Calculations on electrons in the conduction band of rhombohedral AlSiTe [R-3m] with HSE06 + spin-orbit coupling yield a highest power factor over relaxation time (with a coefficient of at least 100 microvolt per K, 300 K) of 18 ×10¹⁰ W/(m K² s).

With HSE06 + spin-orbit coupling, we obtain for p-type conduction in orthorhombic CrMgSr2N4 [Pmmn] a highest power factor over relaxation time (300 K) of 14 ×10¹⁰ W/(m K² s), a highest power factor over relaxation time (600 K) of 36 ×10¹⁰ W/(m K² s) and a highest power factor over relaxation time (900 K) of 51 ×10¹⁰ W/(m K² s).

Calculations on electrons in the conduction band of orthorhombic MgSr2P2 [Cmc2_1] with HSE06 + spin-orbit coupling yield a highest power factor over relaxation time (with a coefficient of at least 100 microvolt per K, 300 K) of 3.6 ×10¹⁰ W/(m K² s), a highest power factor over relaxation time (with a coefficient of at least 100 microvolt per K, 600 K) of 13 ×10¹⁰ W/(m K² s) and a highest power factor over relaxation time (with a coefficient of at least 100 microvolt per K, 900 K) of 33 ×10¹⁰ W/(m K² s).

Calculations on electrons in the conduction band of cubic HfMg6O8 [Fm-3m] with HSE06 + spin-orbit coupling yield a highest power factor over relaxation time (300 K) of 2.5 ×10¹⁰ W/(m K² s), a highest power factor over relaxation time (600 K) of 7.0 ×10¹⁰ W/(m K² s) and a highest power factor over relaxation time (900 K) of 13 ×10¹⁰ W/(m K² s).

With HSE06 + spin-orbit coupling, we obtain for electrons in the conduction band of monoclinic PbV2O6 (lead metavanadate) [C2/m] (remark: The electrons are so heavy that they may hop rather than move in bands, which the calculation assumes) a highest power factor over relaxation time (300 K) of 12 ×10¹⁰ W/(m K² s), a highest power factor over relaxation time (600 K) of 16 ×10¹⁰ W/(m K² s) and a highest power factor over relaxation time (900 K) of 16 ×10¹⁰ W/(m K² s).

Calculations on electrons in the conduction band of monoclinic Ca6TeSe5 [C2/m] with r²SCAN + spin-orbit coupling yield a highest power factor over relaxation time (300 K) of 11 ×10¹⁰ W/(m K² s), a highest power factor over relaxation time (600 K) of 28 ×10¹⁰ W/(m K² s) and a highest power factor over relaxation time (900 K) of 48 ×10¹⁰ W/(m K² s).

With r²SCAN + spin-orbit coupling, we obtain for holes in La2Hf2O7 [Cmc21] (remark: The holes are so heavy that they may hop rather than move in bands, which the calculation assumes) a highest power factor over relaxation time (300 K) of 8.3 ×10¹⁰ W/(m K² s), a highest power factor over relaxation time (600 K) of 13 ×10¹⁰ W/(m K² s) and a highest power factor over relaxation time (900 K) of 15 ×10¹⁰ W/(m K² s).

Calculations on holes in Cd2GeSiAs4 [I-4] with HSE06 + spin-orbit coupling yield a highest power factor over relaxation time (300 K) of 8.2 ×10¹⁰ W/(m K² s), a highest power factor over relaxation time (600 K) of 28 ×10¹⁰ W/(m K² s) and a highest power factor over relaxation time (900 K) of 50 ×10¹⁰ W/(m K² s).

Calculations on p-type conduction in orthorhombic ordered Hg0.5Cd0.5S [Pmn2_1] with HSE06 + spin-orbit coupling yield a highest power factor over relaxation time (300 K) of 9.1 ×10¹⁰ W/(m K² s), a highest power factor over relaxation time (600 K) of 28 ×10¹⁰ W/(m K² s) and a highest power factor over relaxation time (900 K) of 48 ×10¹⁰ W/(m K² s).

With r²SCAN + spin-orbit coupling, we obtain for electrons in the conduction band of monoclinic ordered CaTe0.5Se0.25S0.25 [P2/m] a highest power factor over relaxation time (300 K) of 10 ×10¹⁰ W/(m K² s), a highest power factor over relaxation time (600 K) of 29 ×10¹⁰ W/(m K² s) and a highest power factor over relaxation time (900 K) of 52 ×10¹⁰ W/(m K² s).

With HSE06 + spin-orbit coupling, we obtain for electrons in the conduction band of orthorhombic CdNaAs [Pnma] a highest power factor over relaxation time (with a coefficient of at least 100 microvolt per K, 600 K) of 1.7 ×10¹⁰ W/(m K² s) and a highest power factor over relaxation time (with a coefficient of at least 100 microvolt per K, 900 K) of 3.5 ×10¹⁰ W/(m K² s).

With r²SCAN + spin-orbit coupling, we obtain for electrons in the conduction band of rhombohedral YRbS2 [R-3m] a highest power factor over relaxation time (300 K) of 12 ×10¹⁰ W/(m K² s), a highest power factor over relaxation time (600 K) of 33 ×10¹⁰ W/(m K² s) and a highest power factor over relaxation time (900 K) of 59 ×10¹⁰ W/(m K² s).

Calculations on electrons in the conduction band of trigonal Zn2YbAs2 [P-3m1] with r²SCAN + spin-orbit coupling (remark: The undoped crystal's own electrons and holes change the coefficient by 10 μV/K or more up to 10²⁰ per cm³ at 300 K, up to 10²¹ at 600 K and up to 10²¹ at 900 K, and the second set's often at heavier doping and lower temperature too. Those values hang on the overlap, and on giving electrons and holes the same relaxation time. r2SCAN can close a real gap. HSE06 gives these bands a gap of 0.55 eV) yield a highest power factor over relaxation time (300 K) of 12 ×10¹⁰ W/(m K² s), a highest power factor over relaxation time (600 K) of 42 ×10¹⁰ W/(m K² s) and a highest power factor over relaxation time (900 K) of 77 ×10¹⁰ W/(m K² s).

Calculations on p-type conduction in monoclinic HgCu2SiTe2Se2 [C2] with r²SCAN + spin-orbit coupling (remark: The undoped crystal's own electrons and holes change the coefficient by 10 μV/K or more up to 10¹⁹ per cm³ at 600 K and up to 10²⁰ at 900 K, and the second set's often at heavier doping and lower temperature too. Those values, of which some even have their sign reversed, hang on the gap, and on giving electrons and holes the same relaxation time. r2SCAN usually makes a gap too narrow. HSE06 gives these bands a gap of 0.76 eV) yield a highest power factor over relaxation time (with a coefficient of at least 100 microvolt per K, 300 K) of 4.0 ×10¹⁰ W/(m K² s) and a highest power factor over relaxation time (with a coefficient of at least 100 microvolt per K, 600 K) of 29 ×10¹⁰ W/(m K² s).

Calculations on electrons in the conduction band of tetragonal Sr8P5F [I-4] with HSE06 + spin-orbit coupling yield a highest power factor over relaxation time (300 K) of 2.6 ×10¹⁰ W/(m K² s), a highest power factor over relaxation time (600 K) of 7.2 ×10¹⁰ W/(m K² s) and a highest power factor over relaxation time (900 K) of 12 ×10¹⁰ W/(m K² s).

Calculations on electrons in Y2SnSe4 [C2/m] with r²SCAN + spin-orbit coupling (remark: The undoped crystal's own electrons and holes change the coefficient by 10 μV/K or more up to 10¹⁸ per cm³ at 900 K, and the second set's often at heavier doping and lower temperature too. Those values hang on the gap, and on giving electrons and holes the same relaxation time. r2SCAN usually makes a gap too narrow. HSE06 gives these bands a gap of 1.20 eV) yield a highest power factor over relaxation time (300 K) of 16 ×10¹⁰ W/(m K² s), a highest power factor over relaxation time (600 K) of 38 ×10¹⁰ W/(m K² s) and a highest power factor over relaxation time (900 K) of 58 ×10¹⁰ W/(m K² s).

Calculations on p-type conduction in cubic Zn7Mo [Fm-3m] with r²SCAN + spin-orbit coupling (remark: The undoped crystal's own electrons and holes change the coefficient by 10 μV/K or more up to 10²¹ per cm³ at 300 K, up to 10²¹ at 600 K and up to 10²¹ at 900 K, and the second set's often at heavier doping and lower temperature too. Those values hang on the overlap, and on giving electrons and holes the same relaxation time. HSE06 gives these bands no gap) yield a highest power factor over relaxation time (300 K) of 0.17 ×10¹⁰ W/(m K² s), a highest power factor over relaxation time (600 K) of 0.54 ×10¹⁰ W/(m K² s) and a highest power factor over relaxation time (900 K) of 0.78 ×10¹⁰ W/(m K² s).

Calculations on electrons in the conduction band of stannite-type silver zinc tin sulfide with r²SCAN + spin-orbit coupling (remark: The undoped crystal's own electrons and holes change the coefficient by 10 μV/K or more up to 10¹⁸ per cm³ at 900 K, and the second set's often at heavier doping and lower temperature too. Those values hang on the gap, and on giving electrons and holes the same relaxation time. r2SCAN usually makes a gap too narrow. HSE06 gives these bands a gap of 1.34 eV) yield a highest power factor over relaxation time (300 K) of 1.5 ×10¹⁰ W/(m K² s), a highest power factor over relaxation time (600 K) of 4.1 ×10¹⁰ W/(m K² s) and a highest power factor over relaxation time (900 K) of 8.8 ×10¹⁰ W/(m K² s).

Calculations on electrons in Li3Sc(BO3)2 [P21/c] with HSE06 + spin-orbit coupling yield a highest power factor over relaxation time (300 K) of 9.4 ×10¹⁰ W/(m K² s), a highest power factor over relaxation time (600 K) of 18 ×10¹⁰ W/(m K² s) and a highest power factor over relaxation time (900 K) of 20 ×10¹⁰ W/(m K² s).

Calculations on electrons in the conduction band of orthorhombic CdNaSb [Pnma] with HSE06 + spin-orbit coupling yield a highest power factor over relaxation time (with a coefficient of at least 100 microvolt per K, 300 K) of 6.0 ×10¹⁰ W/(m K² s), a highest power factor over relaxation time (with a coefficient of at least 100 microvolt per K, 600 K) of 24 ×10¹⁰ W/(m K² s) and a highest power factor over relaxation time (with a coefficient of at least 100 microvolt per K, 900 K) of 59 ×10¹⁰ W/(m K² s).

With HSE06 + spin-orbit coupling, we obtain for p-type conduction in langasite-type Zn3La3Ge2SbO14 (remark: The holes are so heavy that they may hop rather than move in bands, which the calculation assumes) a highest power factor over relaxation time (300 K) of 13 ×10¹⁰ W/(m K² s), a highest power factor over relaxation time (600 K) of 15 ×10¹⁰ W/(m K² s) and a highest power factor over relaxation time (900 K) of 16 ×10¹⁰ W/(m K² s).

With HSE06 + spin-orbit coupling, we obtain for p-type conduction in monoclinic TaGaBaO5 [C2/c] a highest power factor over relaxation time (300 K) of 12 ×10¹⁰ W/(m K² s), a highest power factor over relaxation time (600 K) of 18 ×10¹⁰ W/(m K² s) and a highest power factor over relaxation time (900 K) of 22 ×10¹⁰ W/(m K² s).